Computed values

With GGA-PBEsol, we obtain for Li17Nb3Rh2Te8 (P4/nmm) a volume per atom of 21 A^3/atom.
With r²SCAN, we obtain for Ta5OsSi3 (P6_3/mcm) a magnetic moment of 0.0 μB per atom.